Calculated properties

Q: What does HSE06 give for B on Al's site in amorphous LaAlO3 (remark: this method missed its lab check; a learned potential made the glass)?
A: The standard deviation over sites of the vertical level above valence band (charge +1 to 0) is 0.25 eV.

Task: estimate the HSE06 result for an interstitial Cu atom (Cu_i) in amorphous AlN (remark: this method missed its lab check in oxides; a learned potential made the glass; often inside a band).
Answer: standard deviation over sites of the vertical level above valence band (charge +1 to +2) 0.43 eV

Q: What does HSE06 give for holes trapped by the film itself in hydrogenated amorphous silicon, with 10% H (remark: this method missed its lab check in oxides; a learned potential made the glass)?
A: The standard deviation over sites of the vertical level above valence band (charge +1 to 0) is 0.19 eV.

Q: What does HSE06 give for a Se-on-In substitution (Se_In) in amorphous In2O3 (remark: this method missed its lab check; a learned potential made the glass)?
A: The standard deviation over sites of the vertical level above valence band (charge +2 to +1) is 0.14 eV and the standard deviation over sites of the vertical level above valence band (charge 0 to +1) is 0.43 eV.

Q: What does HSE06 give for a N-on-O substitution (N_O) in amorphous Al2SiO5 (remark: this method missed its lab check; a learned potential made the glass; HSE06 spreads holes too much in silica)?
A: The standard deviation over sites of the vertical level above valence band (charge 0 to -1) is 0.45 eV and the standard deviation over sites of the vertical level above valence band (charge -1 to 0) is 0.31 eV.

Task: estimate the HSE06 result for Sc on Hf's site in amorphous HfO2 (remark: this method missed its lab check; a learned potential made the glass; only 2 of 6 sites gave a value).
Answer: standard deviation over sites of the vertical level above valence band (charge -1 to 0) 0.06 eV

Q: What does HSE06 give for a Bi-on-Hf substitution (Bi_Hf) in amorphous HfSiO4 (remark: this method missed its lab check; a learned potential made the glass)?
A: The standard deviation over sites of the vertical level above valence band (charge +1 to 0) is 1.57 eV, the standard deviation over sites of the vertical level above valence band (charge 0 to -1) is 0.47 eV, the standard deviation over sites of the vertical level above valence band (charge -1 to 0) is 0.05 eV and the standard deviation over sites of the vertical level above valence band (charge -2 to -1) is 0.44 eV.

Task: estimate the HSE06 result for an O interstitial (O_i) in amorphous Ta2O5 (remark: this method missed its lab check; a learned potential made the glass).
Answer: standard deviation over sites of the vertical level above valence band (charge +1 to 0) 0.45 eV, standard deviation over sites of the vertical level above valence band (charge -1 to -2) 0.40 eV and standard deviation over sites of the vertical level above valence band (charge -2 to -1) 0.14 eV